Simulation summary

GaB2N2P in I-4m2, No. 119 | PET-OMAD-S (machine-learned potential) | unit cell volume (Z = 2) 114.6 Å³
NiCu in Pm-3m, No. 221 | EAM (force field) | unit cell volume 24.21 Å³ | number of atoms in the cell 2 | volume per atom 12.10 Å³
KInSe2 in C2/c | HSE06+D3 | unit cell volume 1898 Å³ | number of formula units Z 16
LaMgPt2Ge2 in P-3m1, No. 164 | r2SCAN | unit cell volume 117.1 Å³ | number of formula units Z 1